Computed values

- AcPaNi2Si2 (space group P-3m1): DFT (r2SCAN) average net Bader charge per Ac atom 1.60 e, average net Bader charge per Pa atom 1.65 e, average net Bader charge per Ni atom -0.73 e, average net Bader charge per Si atom -0.90 e
- amorphous Hf0.5La0.5O1.75: r2SCAN+rVV10 (remark: a learned potential made the glass) density ρ 7.731 g/cm^3, Young's modulus 109.445 GPa, average cation coordination 6.593, mean bond length 2.308 Å, E_form -3.770 eV/atom
- C3H3F3LiNO3S (space group P21/c, #14): r2SCAN+rVV10 elastic constant C44 8.0 GPa, elastic constant C55 6.1 GPa, elastic constant C66 10.8 GPa, elastic constant C15 -1.2 GPa, elastic constant C25 0.5 GPa, elastic constant C35 0.9 GPa
- TaNb2MoCo2 (space group Fmm2, #42): DFT (r2SCAN) shear modulus 84.1 GPa, Young's modulus 225 GPa, Poisson's ratio (μ) 0.34, density ρ 10.7 g/cm^3, bulk modulus of elasticity 233 GPa, elastic anisotropy (universal index) 0.27